Cu2O2F in I4/mmm by r2SCAN -> magnitude of e²qQ/h at the O site 3.66 MHz, frequency of the uppermost O NQR line 1.10 MHz, Vzz(F) 18.8 ×10²¹ V/m², electric field gradient asymmetry η at the fluorine nucleus 0.01
FrAgThTe₃ in Cmcm, #63 by r2SCAN+rVV10 -> magnitude of e²qQ/h at the Th site 616 MHz, frequency of the uppermost Th NQR line 184 MHz
Pd₂PtBi₂ in R-3m, #166 by r2SCAN -> magnitude of e²qQ/h at the Bi site 51.7 MHz, frequency of the uppermost Bi NQR line 8.61 MHz
BiMnSbO₆ in P4₂nm, #102 by r2SCAN+U -> magnitude of e²qQ/h at the Mn site 24.5 MHz, frequency of the uppermost Mn NQR line 7.07 MHz, Vzz(Sb) 6.74 ×10²¹ V/m², electric field gradient asymmetry η at the antimony nucleus 0.01, magnitude of e²qQ/h at the Sb site 88.4 MHz, frequency of the uppermost Sb NQR line 26.5 MHz
Zr₂RuGa₈ in P4/mmm, #123 by r2SCAN -> magnitude of e²qQ/h at the Ru site 20.5 MHz, frequency of the uppermost Ru NQR line 6.16 MHz
Ba₂Ca₂BiSbN in I4mm, #107 by r2SCAN+rVV10 -> magnitude of e²qQ/h at the Bi site 61.0 MHz, frequency of the uppermost Bi NQR line 10.2 MHz, Vzz(Sb) 5.06 ×10²¹ V/m², electric field gradient asymmetry η at the antimony nucleus 0.00, magnitude of e²qQ/h at the Sb site 66.4 MHz, frequency of the uppermost Sb NQR line 19.9 MHz
Tl2SnGeI6 in P4mm by r2SCAN+rVV10 -> magnitude of e²qQ/h at the Ge site 25.1 MHz, frequency of the uppermost Ge NQR line 4.18 MHz
Ca₄As₂Se in Fd-3m, #227 by r2SCAN+rVV10 -> magnitude of e²qQ/h at the As site 49.1 MHz, frequency of the uppermost As NQR line 24.6 MHz, Vzz(Se) 0.00 ×10²¹ V/m²
KBSe₂ in R-3c, #167 by r2SCAN+rVV10 -> magnitude of e²qQ/h at the B site 2.16 MHz, frequency of the uppermost B NQR line 1.10 MHz
MoMn₂GeN in P4/mmm, #123 by r2SCAN -> magnitude of e²qQ/h at the Mn site 52.6 MHz, frequency of the uppermost Mn NQR line 14.1 MHz, Vzz(Ge) 2.06 ×10²¹ V/m², electric field gradient asymmetry η at the germanium nucleus 0.00, magnitude of e²qQ/h at the Ge site 9.75 MHz, frequency of the uppermost Ge NQR line 1.62 MHz
C₇H₅I₂O₂Re in C2/m, #12 by r2SCAN+rVV10 -> magnitude of e²qQ/h at the O site 0.377 MHz, frequency of the uppermost O NQR line 0.105 MHz
Sr₂MgGa in P4/mmm, #123 by r2SCAN -> magnitude of e²qQ/h at the Mg site 1.01 MHz, frequency of the uppermost Mg NQR line 0.304 MHz, Vzz(Ga) -2.78 ×10²¹ V/m², electric field gradient asymmetry η at the gallium nucleus 0.00, magnitude of e²qQ/h at the Ga site 11.5 MHz, frequency of the uppermost Ga NQR line 5.75 MHz
C10H10ClNO3 in P21 by r2SCAN+rVV10 -> magnitude of e²qQ/h at the Cl site 69.4 MHz, frequency of the uppermost Cl NQR line 34.8 MHz
Sc₆SbAs₂Se₃ in C2/m, #12 by r2SCAN -> magnitude of e²qQ/h at the As site 3.69 MHz, frequency of the uppermost As NQR line 1.97 MHz
C14H12N2O10Zn in P21/c by r2SCAN+rVV10 -> magnitude of e²qQ/h at the Zn site 20.7 MHz, frequency of the uppermost Zn NQR line 6.05 MHz
TiMnCo in Imma, #74 by r2SCAN -> magnitude of e²qQ/h at the Mn site 39.3 MHz, frequency of the uppermost Mn NQR line 11.7 MHz, Vzz(Co) -6.57 ×10²¹ V/m², electric field gradient asymmetry η at the cobalt nucleus 0.52, magnitude of e²qQ/h at the Co site 66.7 MHz, frequency of the uppermost Co NQR line 13.9 MHz
C₁₀H₁₇NO₅S in P-1, #2 by r2SCAN+rVV10 -> magnitude of e²qQ/h at the S site 10.7 MHz, frequency of the uppermost S NQR line 5.90 MHz
CoPdSb₄ in P2/m, #10 by r2SCAN -> magnitude of e²qQ/h at the Pd site 62.9 MHz, frequency of the uppermost Pd NQR line 16.6 MHz
CaGa₂Al₂ in I4/mmm, #139 by r2SCAN -> magnitude of e²qQ/h at the Ga site 0.903 MHz, frequency of the uppermost Ga NQR line 0.452 MHz, Vzz(Al) -1.21 ×10²¹ V/m², electric field gradient asymmetry η at the aluminum nucleus 0.00, magnitude of e²qQ/h at the Al site 4.30 MHz, frequency of the uppermost Al NQR line 1.29 MHz
Mg2Au5Ge in Cmmm by r2SCAN -> magnitude of e²qQ/h at the Ge site 22.8 MHz, frequency of the uppermost Ge NQR line 3.66 MHz
NbVF₆ in Fm-3m, #225 by r2SCAN+U -> magnitude of e²qQ/h at the V site 2.97 MHz, frequency of the uppermost V NQR line 0.636 MHz, Vzz(F) 9.33 ×10²¹ V/m², electric field gradient asymmetry η at the fluorine nucleus 0.52
Cu₂MnSb in P4/mmm, #123 by r2SCAN -> magnitude of e²qQ/h at the Mn site 19.4 MHz, frequency of the uppermost Mn NQR line 5.82 MHz, Vzz(Sb) 9.77 ×10²¹ V/m², electric field gradient asymmetry η at the antimony nucleus 0.00, magnitude of e²qQ/h at the Sb site 128 MHz, frequency of the uppermost Sb NQR line 38.5 MHz
VSbSe in C2/m, #12 by r2SCAN+rVV10 -> magnitude of e²qQ/h at the Sb site 469 MHz, frequency of the uppermost Sb NQR line 140 MHz, Vzz(Se) -4.82 ×10²¹ V/m², electric field gradient asymmetry η at the selenium nucleus 0.10
Ag₃MoO₃F₃ in R3, #146 by r2SCAN -> magnitude of e²qQ/h at the O site 0.679 MHz, frequency of the uppermost O NQR line 0.186 MHz, Vzz(F) 6.89 ×10²¹ V/m², electric field gradient asymmetry η at the fluorine nucleus 0.48